First-principles data

HSE predicts that InTaO4 (Cmcm) (-1.6% biaxial strain in the (001) plane) has a calculated bandgap of 4.64 eV. HSE gives orthorhombic TaGa2AsO8 (#65) (-1.2% biaxial strain in the (010) plane) a calculated bandgap of 3.18 eV.